First-principles data

When the (0001) face of CaMg2Cl6 (P-31m) is calculated with band alignment in G0W0 (on r²SCAN's bands), the surface IP (G0W0) is 10.23 eV and the E_vac − E_CBM (G0W0, most stable face) is 1.62 eV.

We ran band alignment in G0W0 (on r²SCAN's bands) on the (001) surface of RbLiO (P4/nmm) and found that its surface IP (G0W0) is 2.65 eV and its surface electron affinity from one-shot GW is -1.47 eV.

When the (0001) face of LiMgCl3 (P-31m) is calculated with band alignment in G0W0 (on r²SCAN's bands), the surface IP (G0W0) is 8.45 eV and the E_vac − E_CBM (G0W0, most stable face) is -0.17 eV.

We ran band alignment in G0W0 (on r²SCAN's bands) on the (10-10) face of ThAlCN (P6_3mc) and found that its surface IP (G0W0) is 4.43 eV and its E_vac − E_CBM (G0W0, most stable face) is 2.16 eV.

When the (010) face of Bi5SbO8(PO4)2 (P2) is calculated with band alignment in G0W0 (on r²SCAN's bands), the surface IP (G0W0) is 8.25 eV and the E_vac − E_CBM (G0W0, most stable face) is 5.59 eV.

When the (100) face of MgGa2Se4 (I-4) is calculated with band alignment in G0W0 (on r²SCAN's bands), the surface IP (G0W0) is 7.93 eV and the surface electron affinity from one-shot GW is 4.44 eV.